First-principles data

Cs2Ce(PO4)2 (space group P-3m1); r²SCAN; energy above hull (E_hull): 0.0 meV per atom; cohesive energy of the solid: 5.46 eV/atom; density: 3.74 g/cm³
Tb2Te3 (space group Fddd); r2SCAN+rVV10 (remark: 4f levels left out); energy above hull (E_hull): 0.0 meV per atom; density: 6.70 g/cm³; formation energy with SOC: -1.667 eV/atom
C3H6N8O (space group P2_1/c, no. 14); r2SCAN+rVV10; energy above hull (E_hull): 209 meV per atom; cohesive energy of the solid: 4.47 eV/atom; density: 1.71 g/cm³
CsRbNa2I4 (space group P2/m, no. 10); r2SCAN+rVV10; energy above hull (E_hull): 39 meV per atom; cohesive energy of the solid: 2.79 eV/atom; density: 3.84 g/cm³; formation energy with SOC: -1.561 eV/atom
SiH (space group P-3m1, no. 164); r2SCAN+rVV10; energy above hull (E_hull): 49 meV per atom; cohesive energy of the solid: 3.53 eV/atom; density: 1.49 g/cm³
Ba3In2MoO9 (space group P-3m1, no. 164); r²SCAN; energy above hull (E_hull): 8 meV per atom; cohesive energy of the solid: 5.34 eV/atom; density: 6.77 g/cm³
BaSrReN3 (space group P6_3/mmc, no. 194); r²SCAN; energy above hull (E_hull): 0.0 meV per atom; cohesive energy of the solid: 5.25 eV/atom; density: 6.03 g/cm³; formation energy with SOC: -0.953 eV/atom
CuZnSnO4 (space group Imma, no. 74); r2SCAN+U; energy above hull (E_hull): 24 meV per atom; density: 6.41 g/cm³; formation energy with SOC: -1.537 eV/atom
CsYMgSe3 (space group P2_1/m, no. 11); r2SCAN+rVV10; energy above hull (E_hull): 32 meV per atom; cohesive energy of the solid: 4.33 eV/atom; density: 4.13 g/cm³
Y5Ni2Au (space group I4/mcm); r²SCAN; energy above hull (E_hull): 29 meV per atom; cohesive energy of the solid: 4.59 eV/atom; density: 6.69 g/cm³; formation energy with SOC: -0.442 eV/atom
KNaPdF6 (space group P312, no. 149); r²SCAN; energy above hull (E_hull): 20 meV per atom; cohesive energy of the solid: 3.53 eV/atom; density: 3.11 g/cm³
Nb2OTe4Cl10 (space group P-1); r2SCAN+rVV10; energy above hull (E_hull): 0.0 meV per atom; cohesive energy of the solid: 3.59 eV/atom; density: 3.81 g/cm³; formation energy with SOC: -1.269 eV/atom